Q: What does r²SCAN give for Pt1 Se6 Ti3 (space group No. 148)?
A: The interband ε2 (0.5 eV) is 54, the interband ε2 (0.75 eV) is 40, the interband ε2 (1 eV) is 23, the interband ε2 (1.25 eV) is 14, the interband ε2 (1.5 eV) is 12 and the interband ε2 (2 eV) is 12.